First-principles data

| Compound | Space group | Method | Result |
|---|---|---|---|
| Ti<sub>2</sub>SiWC<sub>4</sub> | P3m1 | MACE-MPA-0 (machine-learned potential) | volume of the conventional unit cell 98.72 Å³; number of formula units Z 1; volume per atom 12.34 Å³ |
| Ti2AuC | R-3m | r2SCAN+SOC | volume of the conventional unit cell (hexagonal axes, 12 atoms) 165.8 Å³ |
| Zn5SeTe4 | I-4 | LDA | volume of the conventional unit cell 511.8 Å³; number of formula units Z 2; volume per atom 25.59 Å³ |
| TiMoN | I4<sub>1</sub>md | WC | volume of the conventional unit cell 142.7 Å³; number of formula units Z 4 |
| antimonselite (Sb<sub>2</sub>Se<sub>3</sub>) | - | r2SCAN+rVV10 | volume of the conventional unit cell (Z = 4) 555.6 Å³; volume per atom 27.78 Å³ |
| Zr<sub>2</sub>O | P4<sub>2</sub>/mnm | HISS | volume of the conventional unit cell 94.88 Å³; number of formula units Z 2 |
| SrPb<sub>2</sub>C<sub>3</sub>O<sub>9</sub> | C2 | PBEsol | volume of the conventional unit cell (Z = 2) 426.9 Å³; volume per atom 14.23 Å³ |
| Gd2Co2Si5Ge | Amm2 | r2SCAN | volume of the conventional unit cell 318.5 Å³; number of formula units Z 2 |